Calculated properties

(131) GeSiZr3 surface (Cmmm, no. 65) by r2SCAN => work function 3.7 eV
C16H16 (P-4n2, no. 118) by r²SCAN+rVV10 => hole mass (in the ab plane) 31 m_e, hole mass (along c) 4.4 m_e
Na3Y2USe6 (C2/m) by r²SCAN+rVV10 => hole mass (along a) 11 m_e, hole mass (along b) 12 m_e
Cd2Sn2Sb3 (R-3m) by rev-vdW-DF2 => energy of formation 0.0 eV/atom
tetragonal PbTiO3(100)/cubic ZnTe(110) stack by r²SCAN+rVV10 => work of separation 0.51 J/m², shortest distance across 1.99 Å, interface dipole -0.51 eV
MnO4Se (Pnma, no. 62) by r²SCAN+U shifted to the HSE06 gap => onset of direct absorption at 1 per μm 4.28 eV, calculated onset above band gap 0.61 eV, onset of direct absorption at 10 per μm 4.97 eV, direct absorption at 589 nm 0.00 per μm, efficiency of an ideal solar cell 0.5 μm thick by direct absorption 0.0 %
Na3O4Ru (C2/m, no. 12) by r2SCAN => shear modulus 48.7 GPa, Young's modulus 120 GPa, Poisson ratio 0.23, density 4.17 g/cm³, hydrostatic bulk modulus 75.1 GPa, universal anisotropy index 0.16
(0001) hcp Hf surface, Hf termination above Hf by r2SCAN => surface energy 1.9 J/m2
Al3InP4 (I4/mmm, no. 139) by CHGNet 0.3.0 (machine-learned potential) => volume 18 Å³/atom
Dy2Ge5Rh3 (Ibam, no. 72) by r2SCAN => elastic constant (C44) 71.5 GPa, elastic constant (C55) 16.1 GPa, elastic constant (C66) 64.1 GPa
(100) Co2PdSi2 surface (P4/mbm, no. 127), film thickness 9.9 Å by HSE06 (remark: doubtful: the cells may be in different spin or electronic states, so their differences needn't come from the stated change) => density of states within about 0.2 eV of the Fermi level 0.387 states/eV per atom
4H-CSi, diffusion of the Ge_Si-V_Si complex, -2 charge state, unpaired electrons: 2 by r2SCAN => migration barrier (within the (0 0 1) plane) 3.04 eV, top of the highest hop in which the guest moves 2.85 eV, upper bound on the migration barrier (in all three dimensions) 4.13 eV